At the MACE-MPA-0 (machine-learned potential) level, ordered Cs₀.₅Rb₂.₅AuBr₂ (C2/m) shows an enthalpy of formation of -1.36 eV per atom.